DFT (r2SCAN) predicts that Rb<sub>3</sub>LuBrCl<sub>5</sub> (space group P1) has a unit-cell volume of 351.4 Å³, a number of formula units Z of 1 and a volume per atom of 35.14 Å³.
DFT (r2SCAN) predicts that BaCa2Zn3 (space group P4/mmm) has a unit-cell volume (6 atoms) of 162.9 Å³.
DFT (r2SCAN) gives Ba5V5O14 (space group P-3m1) a unit-cell volume of 347.5 Å³ and a number of formula units Z of 1.
PET-OMAD-S (machine-learned potential) gives Sn<sub>3</sub>SiGe<sub>2</sub> (space group Imm2) a unit-cell volume (12 atoms) of 334.1 Å³.
SevenNet-l3i5 (machine-learned potential) gives Lu<sub>2</sub>In (space group P6<sub>3</sub>/mmc) a unit-cell volume of 159.4 Å³ and a number of formula units Z of 2.
DFT (LDA) predicts that CdHgZn<sub>2</sub>S<sub>4</sub> (space group R3m) has a unit-cell volume (hexagonal axes) of 514.8 Å³ and a number of formula units Z of 3.
DFT (PBEsol) predicts that LiRuZn2 (space group Fm-3m) has a unit-cell volume of 209.2 Å³ and a number of formula units Z of 4.
DFT (r2SCAN) predicts that NaCuTi<sub>2</sub>O<sub>6</sub> (space group Cmmm) has a unit-cell volume (Z = 2) of 214.0 Å³ and a volume per atom of 10.70 Å³.